First-principles data

[r2SCAN+U] KMgPuCl6 (space group P-31c): onset of opposite-spin states below the top of the valence band = 1.85 eV, onset of opposite-spin states above the bottom of the conduction band = 1.69 eV
[r²SCAN] Cs2EuF5 (space group C2/m): onset of opposite-spin states below the top of the valence band = 1.71 eV, onset of opposite-spin states above the bottom of the conduction band = 3.72 eV
[r2SCAN+rVV10] triclinic Tb6RhBr10 (space group P-1): onset of opposite-spin states below the top of the valence band = 0.06 eV, onset of opposite-spin states above the bottom of the conduction band = 0.60 eV
[r²SCAN] monoclinic Na3UNp2N6 (space group C2/m): onset of opposite-spin states below the top of the valence band = 1.26 eV, onset of opposite-spin states above the bottom of the conduction band = 0.54 eV
[r2SCAN+U+rVV10] Fr2Fe2Cl7 (space group Cm): onset of opposite-spin states below the top of the valence band = 0.65 eV, onset of opposite-spin states above the bottom of the conduction band = 2.60 eV
[r²SCAN] CrAsSe (space group P213): onset of opposite-spin states below the top of the valence band = 0.07 eV, onset of opposite-spin states above the bottom of the conduction band = 0.39 eV
[r2SCAN+U] tetragonal Ba2Cu3O4Cl2 (space group I4/mmm): onset of opposite-spin states below the top of the valence band = 0.84 eV, onset of opposite-spin states above the bottom of the conduction band = 0.02 eV
[r2SCAN+U] triclinic Ba4UPu3O12 (space group P-1): onset of opposite-spin states below the top of the valence band = 2.39 eV, onset of opposite-spin states above the bottom of the conduction band = 1.10 eV
[r2SCAN+U] CoSb3(PO4)6 (space group P1): onset of opposite-spin states below the top of the valence band = 0.06 eV, onset of opposite-spin states above the bottom of the conduction band = 1.67 eV
[r2SCAN+rVV10] triclinic C16H20MnN6O8 (space group P-1): onset of opposite-spin states below the top of the valence band = 1.07 eV, onset of opposite-spin states above the bottom of the conduction band = 0.02 eV
[r2SCAN+rVV10] monoclinic GdYI6 (space group C2): onset of opposite-spin states below the top of the valence band = 0.06 eV, onset of opposite-spin states above the bottom of the conduction band = 0.30 eV
[r2SCAN+U] tetragonal CuZnNiF6 (space group P42nm): onset of opposite-spin states below the top of the valence band = 0.38 eV, onset of opposite-spin states above the bottom of the conduction band = 1.99 eV
[r2SCAN+U+rVV10] triclinic TiICl2 (space group P-1): onset of opposite-spin states below the top of the valence band = 0.67 eV, onset of opposite-spin states above the bottom of the conduction band = 0.60 eV
[r2SCAN+U] monoclinic MnPtSbO6 (space group Pc): onset of opposite-spin states below the top of the valence band = 0.46 eV, onset of opposite-spin states above the bottom of the conduction band = 0.73 eV
[r²SCAN] Fr2NaRuF6 (space group Fm-3m): onset of opposite-spin states below the top of the valence band = 0.37 eV, onset of opposite-spin states above the bottom of the conduction band = 1.33 eV
[r2SCAN+U+rVV10] rhombohedral Na6TiBr8 (space group R-3m): onset of opposite-spin states below the top of the valence band = 2.36 eV, onset of opposite-spin states above the bottom of the conduction band = 0.56 eV